Calculated properties

## MnIn (space group P4/mmm)
PBEsol+DMFT results
maximum long-time d-shell magnetic moment in the paramagnetic phase: 3.539 Bohr magnetons
largest equal-time local magnetic moment of any d shell: 3.677 Bohr magnetons

## TiCoNi2 (space group P4/mmm), -1% biaxial strain in the (001) plane
PBEsol+DMFT results
maximum long-time d-shell magnetic moment in the paramagnetic phase: 0.281 Bohr magnetons
largest equal-time local magnetic moment of any d shell: 1.614 Bohr magnetons
mass enhancement factor: 1.535